Calculated properties

According to r2SCAN+U+rVV10, C₆H₁₂K₂MnN₈O₁₆ in #2 has a bulk modulus B of 29 GPa.
According to r2SCAN+rVV10, La₆PtS₅ in #12 has a bulk modulus B of 82 GPa.
According to SevenNet-l3i5 (machine-learned potential), WPt4 in I4/m has a bulk modulus B of 287 GPa.
According to DFT-r2SCAN, Sr₂CaZn₃ in #123 has a bulk modulus B of 30 GPa.
According to r2SCAN+rVV10, Cs2CdGeTe4 in I-42m has a bulk modulus B of 19 GPa.
At the DFT-r2SCAN level, La₂YZrP₄ in #10 shows a bulk modulus B of 94 GPa.
According to r2SCAN+rVV10, Ag2AlTe3 in Cc has a bulk modulus B of 49 GPa.
According to DFT-r2SCAN, Pd4InAl3 in R3 has a bulk modulus B of 153 GPa.